Calculated properties

## K4BiNp3O12 (space group C2/m)
r²SCAN shifted to the HSE06 gap results
n(0): 2.15
electronic contribution to the dielectric constant: 4.63
refractive index at a wavelength of 589 nm: 2.25
long-wavelength Δn: 0.044
Δn at 589 nm: 0.075
Abbe's number: 12